V2NiIr9 intermetallic (P4/mmm, tetragonal) / r2SCAN meta-GGA / energy above the convex hull 29 meV atom⁻¹ / cohesive energy 6.85 eV per atom / D(EF) 0.86 per eV per atom / bare electronic specific heat coefficient γ 24.2 mJ/(mol K²) / density 19.1 g/cm3 / energy of formation including the spin-orbit interaction -0.345 eV per atom
FeCoIr3 (R3m) / r2SCAN meta-GGA / energy above the convex hull 81 meV atom⁻¹ / cohesive energy 6.17 eV per atom / D(EF) 0.95 per eV per atom / bare electronic specific heat coefficient γ 11.25 mJ/(mol K²) / density 17.27 g/cm3 / energy of formation including the spin-orbit interaction -0.025 eV per atom
CuMn3O8 (R-3m) / r²SCAN+U / energy above the convex hull 141 meV atom⁻¹ / D(EF) 0.06 per eV per atom / bare electronic specific heat coefficient γ 1.7 mJ/(mol K²) / density 4.50 g/cm3
RuAl3Co2 intermetallic (P3m1, trigonal) / PBEsol+DMFT / Sommerfeld coefficient 49.062 mJ/(mol K²)
RhPt intermetallic (C2/m, monoclinic) / r2SCAN meta-GGA / energy above the convex hull 8 meV atom⁻¹ / cohesive energy 5.58 eV per atom / D(EF) 1.64 per eV per atom / bare electronic specific heat coefficient γ 7.72 mJ/(mol K²) / density 17.06 g/cm3 / energy of formation including the spin-orbit interaction -0.027 eV per atom
Cu3Au-type VIr3 / PET-OMAD-S (machine-learned potential) / lowest zone-centre optic mode frequency (negative when imaginary) 127.3 cm⁻¹ / linear CTE α_avg (300 K) 7.218 ×10⁻⁶ K⁻¹ / Grüneisen constant γ at 300 K 2.433 / Cp at 300 K 96.08 J/(mol K) / standard entropy at 298.15 K 131.48 J/(mol K)
Zr2V2C3N (R-3m, rhombohedral) / PBEsol+DMFT / Sommerfeld coefficient 7.816 mJ/(mol K²)
TaNb5Sn2 intermetallic (P-4m2, tetragonal) / r2SCAN meta-GGA / energy above the convex hull 0.0 meV atom⁻¹ / cohesive energy 6.03 eV per atom / D(EF) 1.18 per eV per atom / bare electronic specific heat coefficient γ 22.16 mJ/(mol K²) / density 9.84 g/cm3 / energy of formation including the spin-orbit interaction -0.206 eV per atom
manganese carbide Mn2C (I4/mcm, tetragonal) / PBEsol+DMFT / Sommerfeld coefficient 16.179 mJ/(mol K²)
rhombohedral BiAlO3 (R3c) / GGA-PBEsol / lowest zone-centre optic mode frequency (negative when imaginary) 83.73 cm⁻¹ / linear CTE α_avg (300 K) 6.508 ×10⁻⁶ K⁻¹ / Grüneisen constant γ at 300 K 0.931 / Cp at 300 K 96.50 J/(mol K) / standard entropy at 298.15 K 100.55 J/(mol K)
potassium protactinium oxide K3Pa4O12 (Im-3m, cubic) / r2SCAN meta-GGA / energy above the convex hull 85 meV atom⁻¹ / cohesive energy 6.57 eV per atom / D(EF) 0.43 per eV per atom / bare electronic specific heat coefficient γ 19.0 mJ/(mol K²) / density 6.33 g/cm3 / energy of formation including the spin-orbit interaction -3.341 eV per atom
magnesium titanium iridium boride MgTi2Ir5B2 (P4/mbm, tetragonal) / r2SCAN meta-GGA / energy above the convex hull 76 meV atom⁻¹ / cohesive energy 6.63 eV per atom / D(EF) 0.17 per eV per atom / bare electronic specific heat coefficient γ 3.9 mJ/(mol K²) / density 14.14 g/cm3 / energy of formation including the spin-orbit interaction -0.706 eV per atom
Fe4ZnGaN2 (P-6m2) / PBEsol+DMFT / Sommerfeld coefficient 66.488 mJ/(mol K²)
magnesium telluride MgTe (Fm-3m, cubic) / PET-OMAD-S (machine-learned potential) / linear CTE α_avg (300 K) 14.14 ×10⁻⁶ K⁻¹ / Grüneisen constant γ at 300 K 1.394 / Cp at 300 K 48.94 J/(mol K) / standard entropy at 298.15 K 80.68 J/(mol K) [experiment: MgTe (hexagonal, P63mc): standard entropy = 74.5 J/(mol K) (298 K)]
lanthanum platinum aluminum germanide La2Pt3Al4Ge (P-4m2, tetragonal) / r2SCAN meta-GGA / energy above the convex hull 66 meV atom⁻¹ / cohesive energy 5.38 eV per atom / D(EF) 0.52 per eV per atom / bare electronic specific heat coefficient γ 12.2 mJ/(mol K²) / density 8.79 g/cm3 / energy of formation including the spin-orbit interaction -1.054 eV per atom
BaAuGe (P-6m2) / r2SCAN meta-GGA / energy above the convex hull 37 meV atom⁻¹ / cohesive energy 3.84 eV per atom / D(EF) 0.79 per eV per atom / bare electronic specific heat coefficient γ 5.58 mJ/(mol K²) / density 7.97 g/cm3 / energy of formation including the spin-orbit interaction -0.735 eV per atom
Y2AuC (P63/mmc) / r2SCAN meta-GGA / energy above the convex hull 82 meV atom⁻¹ / cohesive energy 5.45 eV per atom / D(EF) 0.64 per eV per atom / bare electronic specific heat coefficient γ 6.04 mJ/(mol K²) / density 7.81 g/cm3 / energy of formation including the spin-orbit interaction -0.628 eV per atom
Mg2In2Bi intermetallic (P-1, triclinic) / r²SCAN+rVV10 / energy above the convex hull 129 meV atom⁻¹ / cohesive energy 2.35 eV per atom / D(EF) 0.40 per eV per atom / bare electronic specific heat coefficient γ 4.65 mJ/(mol K²) / density 6.50 g/cm3 / energy of formation including the spin-orbit interaction -0.052 eV per atom
beryllium tin phosphide BeSnP2 (I-42d, tetragonal) / r2SCAN meta-GGA / molar heat capacity at constant volume at 50 K 15.2 J/(mol K) / molar heat capacity at constant volume at 100 K 36.0 J/(mol K) / molar heat capacity at constant volume at 200 K 66.8 J/(mol K) / molar heat capacity at constant volume at 298 K 81.2 J/(mol K) / molar heat capacity at constant volume at 600 K 94.4 J/(mol K) / molar heat capacity at constant volume at 1000 K 97.6 J/(mol K)
cesium rhodium arsenide CsRh2As2 (I4/mmm, tetragonal) / PBEsol+DMFT / Sommerfeld coefficient 3.660 mJ/(mol K²)
Y2TaO5 (C2/m) / PET-MAD, harmonic, on a structure that the potential relaxed and DFT didn't / MLIP ratio of the top to the bottom of the first phonon gap (1 if gapless) 1 / EZP (ML potential) 61.9 meV atom⁻¹ / harmonic lattice entropy at 298 K from ML force field phonons 157.6 J/(mol K)
MnIn4SnS8 (R3m) / r2SCAN meta-GGA / molar heat capacity at constant volume at 50 K 99 J/(mol K) / molar heat capacity at constant volume at 100 K 210 J/(mol K) / molar heat capacity at constant volume at 200 K 300 J/(mol K) / molar heat capacity at constant volume at 298 K 325 J/(mol K) / molar heat capacity at constant volume at 600 K 343 J/(mol K) / molar heat capacity at constant volume at 1000 K 347 J/(mol K)
sodium titanium fluoride NaTiF4 (Pbcn, orthorhombic) / r²SCAN+U / vibrational contribution to the entropy at 50 K 10.8 J/(mol K) / vibrational contribution to the entropy at 100 K 40.2 J/(mol K) / vibrational contribution to the entropy at 200 K 100.2 J/(mol K) / vibrational contribution to the entropy at 298 K 147.6 J/(mol K) / vibrational contribution to the entropy at 600 K 242.4 J/(mol K) / vibrational contribution to the entropy at 1000 K 316.8 J/(mol K)
strontium manganese ruthenium phosphide SrMnRuP2 (I-4m2, tetragonal) / PBEsol+DMFT (remark: not the ground state) / Sommerfeld coefficient 16.090 mJ/(mol K²)
hafnium nickel palladium arsenide Hf3NiPd3As4 (Pm, monoclinic) / r2SCAN meta-GGA / energy above the convex hull 13 meV atom⁻¹ / cohesive energy 5.14 eV per atom / D(EF) 0.08 per eV per atom / bare electronic specific heat coefficient γ 2.0 mJ/(mol K²) / density 10.48 g/cm3 / energy of formation including the spin-orbit interaction -0.821 eV per atom
manganese iron cobalt nitride Mn2FeCoN4 (I-4, tetragonal) / PBEsol+DMFT / Sommerfeld coefficient 31.688 mJ/(mol K²)
Ba3FeSb2O6 (C2/m, monoclinic) / r²SCAN+U / energy above the convex hull 140 meV atom⁻¹ / D(EF) 0.19 per eV per atom / bare electronic specific heat coefficient γ 5.4 mJ/(mol K²) / density 6.42 g/cm3 / energy of formation including the spin-orbit interaction -2.129 eV per atom
CdGa4Sb4S (R3m, rhombohedral) / r²SCAN+rVV10 / vibrational contribution to the entropy at 50 K 62 J/(mol K) / vibrational contribution to the entropy at 100 K 151 J/(mol K) / vibrational contribution to the entropy at 200 K 288 J/(mol K) / vibrational contribution to the entropy at 298 K 379 J/(mol K) / vibrational contribution to the entropy at 600 K 548 J/(mol K) / vibrational contribution to the entropy at 1000 K 675 J/(mol K)
CaCo2GeP (I4mm, tetragonal) / PBEsol+DMFT / Sommerfeld coefficient 12.050 mJ/(mol K²)
praseodymium ruthenium phosphide PrRu2P2 (I4/mmm, tetragonal) / r2SCAN meta-GGA / vibrational contribution to the entropy at 50 K 17.0 J/(mol K) / vibrational contribution to the entropy at 100 K 48.5 J/(mol K) / vibrational contribution to the entropy at 200 K 105.5 J/(mol K) / vibrational contribution to the entropy at 298 K 147.5 J/(mol K) / vibrational contribution to the entropy at 600 K 229.5 J/(mol K) / vibrational contribution to the entropy at 1000 K 292.0 J/(mol K)
Rh2CuZn3 (P4/mmm) / r2SCAN meta-GGA / energy above the convex hull 35 meV atom⁻¹ / cohesive energy 3.56 eV per atom / D(EF) 0.26 per eV per atom / bare electronic specific heat coefficient γ 3.66 mJ/(mol K²) / density 9.88 g/cm3
CuIn2AsS2 (I-4m2, tetragonal) / r2SCAN meta-GGA / molar heat capacity at constant volume at 50 K 51.0 J/(mol K) / molar heat capacity at constant volume at 100 K 93.6 J/(mol K) / molar heat capacity at constant volume at 200 K 129.0 J/(mol K) / molar heat capacity at constant volume at 298 K 139.8 J/(mol K) / molar heat capacity at constant volume at 600 K 147.0 J/(mol K) / molar heat capacity at constant volume at 1000 K 148.8 J/(mol K)